a Cs₂ThCl₄F₂(1 1 0) slab (#12) was studied in r2SCAN+rVV10, where its surface energy γ equals 0.18 J m-2.
ordered AuAlTe₀.₂₅Se₁.₇₅ (#6) was studied in DFT-PBEsol, where its average distance from the Al site to its 4 nearest neighbors equals 2.508 angstrom.
Within DFT-r2SCAN, ScZr₃Nb (#2) is found to have a magnitude of e²qQ/h at the Nb site of 41.6 MHz and a frequency of the uppermost Nb NQR line of 6.93 MHz.
Within r2SCAN+rVV10 shifted to the HSE06 gap, ordered Mg₀.₅Cd₀.₅Br₂ (#12) is found to have a refractive index at 589 nm nearly normal to the bc plane of 1.94, a b-axis refractive index at 589 nm of 1.97 and a n(589 nm) at 5° from c of 1.98.
Within DFT-r2SCAN, Ba₂SF₂ (#164) is found to have an electron effective mass of 0.82 m_0.
Within DFT-r2SCAN, Sr₂IrAu₃Sn₄ (#115) is found to have a N(EF) of 0.49 per eV per atom.
Within r2SCAN + spin-orbit coupling, kesterite Ag2ZnGeS4 (I-4) is found to have an intrinsic Seebeck coefficient at 900 K with DOS scattering of -769 uV/K.
Within DFT-PBEsol, W3Ga (Pm-3n) (remark: without LO-TO splitting) is found to have a maximum zone-center phonon frequency (no LO-TO splitting) of 264 cm⁻¹.
CaYPd₅As₂ (#123) was studied in DFT-r2SCAN, where its electric field gradient Vzz at Ca equals 0.74 ×10²¹ V/m², its asymmetry parameter η of the Ca EFG tensor equals 0.00, its magnitude of e²qQ/h at the Ca site equals 0.726 MHz, its frequency of the uppermost Ca NQR line equals 0.156 MHz, its electric field gradient Vzz at Y equals -4.43 ×10²¹ V/m² and its asymmetry parameter η of the Y EFG tensor equals 0.00.
La₅Si₂Bi (#140) was studied in DFT-r2SCAN, where its modulus of rigidity equals 23.2 GPa, its modulus of elasticity equals 60.4 GPa, its Poisson's ratio ν equals 0.30, its density ρ equals 6.44 g cm⁻³, its bulk modulus −V(∂P/∂V) equals 48.5 GPa and its universal anisotropic index equals 0.38.
a bilayer with PtS₂ on top of PtSeS was studied in r2SCAN+rVV10 with HSE06 band edges, where its CBO (PtS₂ relative to PtSeS) equals 0.325 eV.
Within r2SCAN+DMFT at 600 K with a fixed double counting, paramagnetic, NbMn₂ (#227) (double counting: fixed, bands: r2scan, kelvin: 600) is found to have a DMFT spectral gap in the paramagnetic state of 0.0 eV, a largest long-lived local moment along one axis in paramagnetic DMFT of 0.68 Bohr magnetons and a largest instantaneous local magnetic moment along one axis from DMFT of 2.13 Bohr magnetons.